DFT results

crystal	space group	system	theory	result
tetragonal In$_4$N$_2$AsSb	P-4m2, tetragonal	+1% uniaxial strain along [100]	r2SCAN	lattice constant c 11.61 Å; density 6.253 g/cm³; mean distance to the nearest neighbour 2.361 Å; shortest distance from As to its first shell of neighbours 2.576 Å; longest distance from As to its first shell of neighbours 2.578 Å; mean transverse strain -0.407 %
Ta7Pt6	R-3m	-0.5% uniaxial strain along [11-20]	r2SCAN	lattice constant c 27.73 Å; density 18.65 g/cm³; mean distance to the nearest neighbour 2.675 Å; shortest distance from Pt to its first shell of neighbours 2.562 Å; longest distance from Pt to its first shell of neighbours 3.174 Å; mean transverse strain 0.122 %